According to r2SCAN+rVV10, Sr5Sn2As6 [Pbam] (at 600 K) has an intragranular κ_lat along the a axis (grain size 100 nm) of 0.63 W/(m K), an intragrain lattice thermal conductivity along b for a grain size of 100 nm of 0.64 W/(m K) and a single-grain lattice thermal conductivity κ_l (c axis, 100 nm grain) of 1.3 W/(m K).
According to r2SCAN+rVV10, ordered Hf0.75Zr0.25S2 [R-3m] (at 300 K) has an intragranular κ_lat along the a axis (grain size 100 nm) of 5.7 W/(m K), an intragrain lattice thermal conductivity along b for a grain size of 100 nm of 5.7 W/(m K) and a single-grain lattice thermal conductivity κ_l (c axis, 100 nm grain) of 1.1 W/(m K).
According to r2SCAN+U+rVV10, α-CoI2 [P-3m1] (at 300 K) has an intragranular κ_lat along the a axis (grain size 100 nm) of 2.4 W/(m K), an intragrain lattice thermal conductivity along b for a grain size of 100 nm of 2.4 W/(m K) and a single-grain lattice thermal conductivity κ_l (c axis, 100 nm grain) of 0.39 W/(m K).
At the r2SCAN+rVV10 level, Ga2Te5 [C2/m] (at 300 K) shows an intragranular κ_lat along the a axis (grain size 100 nm) of 0.47 W/(m K), an intragrain lattice thermal conductivity along b for a grain size of 100 nm of 4.4 W/(m K) and a single-grain lattice thermal conductivity κ_l (c axis, 100 nm grain) of 0.71 W/(m K).